At the r2SCAN level, hexagonal barium chloride phosphate (space group P6$_3$/m, hexagonal) shows a static dielectric constant of 10. According to PBEsol, orthorhombic Gd$_2$TiO$_5$ (space group Pnma, orthorhombic) has a static dielectric constant of 17. According to PBEsol, K2HgSnSe4 (space group I-42m) (at 1 GPa) has a static dielectric constant of 12. At the r²SCAN and r²SCAN+rVV10 level, triclinic ZnInAlTeSe$_3$ (space group P1, triclinic) shows a static dielectric constant of 10. According to r²SCAN+D4, K2NiF4-type calcium orthosilicate (space group I4/mmm, tetragonal) (-1% biaxial strain in the (100) plane) has a static dielectric constant of 14. According to r²SCAN and r²SCAN+rVV10, tetragonal BaGeAs$_2$ (space group I-42d, tetragonal) has a static dielectric constant of 18. According to r²SCAN+U and HSE06, rhombohedral Tl$_3$VF$_6$ (space group R-3m, rhombohedral) has a static dielectric constant of 18. According to r2SCAN, Sr5Mo2N7 (space group P-1) has a static dielectric constant of 14.